Calculated properties

When orthorhombic AlO(OH) [Pca2$_{1}$] is calculated with r²SCAN, the cell volume V (Z = 4) is 112.6 Å³.